Computed values

crystal, space group, method, result
TiRhZnIn, F-43m, r²SCAN, energy above the convex hull 101 meV per atom; atomisation energy per atom 3.94 eV/atom; density of states at the Fermi energy 0.31 per eV per atom; band-structure Sommerfeld coefficient γ_band 2.96 mJ/(mol K²); ρ 8.69 g cm⁻³
orthorhombic MgLaTe2, "Amm2, orthorhombic", r2SCAN+rVV10, energy above the convex hull 52 meV per atom; atomisation energy per atom 4.15 eV/atom; density of states at the Fermi energy 0.12 per eV per atom; band-structure Sommerfeld coefficient γ_band 1.08 mJ/(mol K²); ρ 5.71 g cm⁻³; ΔEf with SOC -1.378 eV/atom
hexagonal AlIn2La6, "P-62m, hexagonal", r²SCAN, energy above the convex hull 24 meV per atom; atomisation energy per atom 3.97 eV/atom; density of states at the Fermi energy 0.74 per eV per atom; band-structure Sommerfeld coefficient γ_band 15.75 mJ/(mol K²); ρ 5.94 g cm⁻³
monoclinic V5ZrP3, "P2_1/m, monoclinic", r²SCAN, energy above the convex hull 2 meV per atom; atomisation energy per atom 5.35 eV/atom; density of states at the Fermi energy 0.43 per eV per atom; band-structure Sommerfeld coefficient γ_band 9.00 mJ/(mol K²); ρ 5.96 g cm⁻³
tetragonal In3ZnCa, "I4mm, tetragonal", r²SCAN, energy above the convex hull 26 meV per atom; atomisation energy per atom 2.49 eV/atom; density of states at the Fermi energy 0.18 per eV per atom; band-structure Sommerfeld coefficient γ_band 2.15 mJ/(mol K²); ρ 6.04 g cm⁻³
Pd3PtIn2Te6, P-3m1, r2SCAN+rVV10, energy above the convex hull 17 meV per atom; atomisation energy per atom 3.74 eV/atom; density of states at the Fermi energy 0.32 per eV per atom; band-structure Sommerfeld coefficient γ_band 9.1 mJ/(mol K²); ρ 8.45 g cm⁻³; ΔEf with SOC -0.408 eV/atom
orthorhombic ZnIr2Sc2, "Immm, orthorhombic", r²SCAN, energy above the convex hull 82 meV per atom; atomisation energy per atom 5.61 eV/atom; density of states at the Fermi energy 0.51 per eV per atom; band-structure Sommerfeld coefficient γ_band 6.05 mJ/(mol K²); ρ 10.24 g cm⁻³; ΔEf with SOC -0.847 eV/atom
tetragonal Al7CuLa2, "P4mm, tetragonal", r²SCAN, energy above the convex hull 0.0 meV per atom; atomisation energy per atom 4.15 eV/atom; density of states at the Fermi energy 0.27 per eV per atom; band-structure Sommerfeld coefficient γ_band 6.3 mJ/(mol K²); ρ 4.33 g cm⁻³